Calculated properties

Compound & Functional & Closest atomic contact across the interface [angstrom] & Interfacial dipole shift [eV] \\
\hline
P4/nmm AgLaOS(001) on C2/m In2Si2O7(110) & r2SCAN+rVV10 & 2.22 & -0.78 \\